Calculated properties

Within r²SCAN, Pb8Se5STe2 (space group F222) is found to have a unit-cell volume of 1951 Å³ and a number of formula units Z of 4. KNbS2 (space group P-6m2) was studied in LDA, where its unit cell volume (Z = 1) equals 75.43 Å³ and its volume per atom equals 18.86 Å³. MgMn₂C (space group R3m) was studied in HISS (remark: doubtful), where its volume of the unit cell (hexagonal axes) equals 188.6 Å³ and its number of formula units Z equals 3. InOF (space group P2₁/c) was studied in rev-vdW-DF2, where its unit cell volume equals 156.2 Å³, its number of formula units Z equals 4 and its volume per atom equals 13.01 Å³. Within r²SCAN, MgHfN₂ (space group Pnma) is found to have a unit-cell volume (16 atoms) of 174.1 Å³. Within r²SCAN, CsNaPuO₃ (space group P2₁/m) is found to have a volume of the conventional unit cell of 241.2 Å³ and a number of formula units Z of 2. Within r²SCAN, BaSrZn2O4 (space group Amm2) is found to have a unit-cell volume (16 atoms) of 234.2 Å³. CsMg₂AuBi₂ (space group I4/mmm) was studied in r2SCAN+rVV10, where its unit cell volume (12 atoms) equals 423.4 Å³.